Q: What does DFT (PBE) give for cubic GaFeNi<sub>2</sub> in Fm-3m?
A: The unit-cell volume (Z = 4) is 191.2 Å³.

Q: What does MACE-MPA-0 (machine-learned potential) give for tetragonal GaIn<sub>2</sub>As<sub>2</sub>Sb in I-4m2?
A: The unit-cell volume is 357.6 Å³, the number of formula units Z is 2 and the volume per atom is 29.80 Å³.

Task: estimate the r²SCAN+rVV10 result for triclinic GaAgI<sub>3</sub>Br in P1.
Answer: unit-cell volume 220.1 Å³ and number of formula units Z 1

Q: What does DFT (PBE) give for tetragonal Pd<sub>8</sub>Cr<sub>6</sub>Be<sub>15</sub> in I-42m?
A: The unit-cell volume (58 atoms) is 651.3 Å³.

Task: estimate the r²SCAN+U result for triclinic Fe<sub>2</sub>LiO<sub>3</sub> in P-1.
Answer: unit-cell volume 110.9 Å³, number of atoms in the cell 12 and volume per atom 9.240 Å³

Q: What does DFT (PBEsol) give for rhombohedral CuGaSO in R3m?
A: The unit-cell volume (hexagonal axes) is 177.4 Å³, the number of formula units Z is 3 and the volume per atom is 14.79 Å³.

Task: estimate the DFT (PBEsol) result for BeZnTe2 in R3m.
Answer: unit-cell volume (hexagonal axes) 300.0 Å³, number of atoms in the cell 12 and volume per atom 25.00 Å³

Task: estimate the rev-vdW-DF2 result for trigonal BiSb<sub>2</sub>Te<sub>3</sub> in P-3m1.
Answer: unit-cell volume 398.2 Å³ and number of atoms in the cell 12

Task: estimate the rev-vdW-DF2 result for monoclinic Ge<sub>6</sub>Se<sub>2</sub>Te<sub>3</sub>S in C2.
Answer: unit-cell volume 625.6 Å³, number of formula units Z 2 and volume per atom 26.07 Å³

Task: estimate the DFT (PBEsol) result for orthorhombic HgB<sub>2</sub>CGe in Pmn2<sub>1</sub>.
Answer: unit-cell volume 144.8 Å³, number of atoms in the cell 10 and volume per atom 14.48 Å³

Q: What does r²SCAN+rVV10 give for SnGeSeTe in Pm?
A: The unit-cell volume (8 atoms) is 222.9 Å³.

Q: What does DFT (PBEsol) give for tetragonal BiMnO<sub>4</sub> in I4<sub>1</sub>/amd?
A: The unit-cell volume (Z = 4) is 332.3 Å³.

Task: estimate the revM06 result for orthorhombic Al<sub>4</sub>S<sub>4</sub>TeSe in Imm2.
Answer: unit-cell volume (20 atoms) 491.0 Å³

Task: estimate the DFT (PBEsol) result for trigonal WMoC<sub>2</sub> in P3m1.
Answer: unit-cell volume 49.18 Å³, number of atoms in the cell 4 and volume per atom 12.29 Å³

Q: What does hybrid DFT (HSE06) give for monoclinic InK<sub>3</sub>H<sub>2</sub>F<sub>4</sub> in C2/m?
A: The unit-cell volume is 368.9 Å³ and the number of formula units Z is 2.

Task: estimate the r²SCAN+U+rVV10 result for orthorhombic chromium(II) iodide in Pnnm.
Answer: unit-cell volume (6 atoms) 202.7 Å³ and volume per atom 33.78 Å³

Task: estimate the PBE+D3(BJ) result for Ga2NP in P3m1.
Answer: unit-cell volume (12 atoms) 175.5 Å³

Task: estimate the r²SCAN+D3(BJ) result for Mo4S5Se3 in P3m1.
Answer: unit-cell volume 225.7 Å³ and number of atoms in the cell 12

Q: What does DFT (PBEsol) give for triclinic NiSc<sub>5</sub> in P-1?
A: The unit-cell volume (6 atoms) is 124.8 Å³.

Q: What does DFT (PBEsol) give for rhombohedral Al<sub>5</sub>AsSb<sub>4</sub> in R3m?
A: The unit-cell volume (hexagonal axes, 30 atoms) is 840.7 Å³.

Q: What does DFT (r2SCAN) give for orthorhombic Au<sub>8</sub>PdY<sub>2</sub> in Immm?
A: The unit-cell volume is 431.2 Å³ and the number of formula units Z is 2.

Q: What does DFT (PBEsol) give for CaPd2As2 in I4/mmm?
A: The unit-cell volume is 185.8 Å³, the number of atoms in the cell is 10 and the volume per atom is 18.58 Å³.

Q: What does r²SCAN+U give for mullite-type Al<sub>2</sub>Fe<sub>2</sub>Bi<sub>2</sub>O<sub>9</sub>?
A: The unit-cell volume is 389.7 Å³, the number of formula units Z is 2 and the volume per atom is 12.99 Å³.

Q: What does r²SCAN+rVV10 give for tetragonal NiFr<sub>2</sub>H<sub>4</sub> in I4/mmm?
A: The unit-cell volume is 328.2 Å³ and the number of atoms in the cell is 14.

Q: What does non-SCC DFTB (tight binding) give for hexagonal silica in P6<sub>5</sub>22?
A: The unit-cell volume (18 atoms) is 310.1 Å³.

Q: What does DFT (r2SCAN) give for tetragonal CdZnRb<sub>2</sub>As<sub>2</sub> in P-4m2?
A: The unit-cell volume (6 atoms) is 168.1 Å³.

Q: What does r²SCAN+U give for RbSn2MoF8 in P-1?
A: The unit-cell volume (Z = 1) is 211.2 Å³.

Q: What does DFT (r2SCAN) give for G-phase Co<sub>16</sub>Sc<sub>6</sub>Si<sub>7</sub>?
A: The unit-cell volume is 1467 Å³ and the number of atoms in the cell is 116.

Task: estimate the r²SCAN+rVV10 result for hexagonal Pt<sub>3</sub>Ba<sub>2</sub>KSb<sub>3</sub> in P6<sub>3</sub>/mcm.
Answer: unit-cell volume (Z = 2) 526.1 Å³

Q: What does optB88-vdW give for Cs4PF in Pmn21 (remark: doubtful: it relaxed to a cell whose proportions differ from the given one's by over 8%)?
A: The unit-cell volume is 463.4 Å³ and the number of formula units Z is 2.

Task: estimate the r²SCAN+rVV10 result for hexagonal boron nitride in P-6m2.
Answer: unit-cell volume 34.96 Å³ and number of atoms in the cell 4

Q: What does DFT (r2SCAN) give for tetragonal IrRu<sub>2</sub>V<sub>5</sub> in I4/mmm?
A: The unit-cell volume is 214.2 Å³, the number of atoms in the cell is 16 and the volume per atom is 13.39 Å³.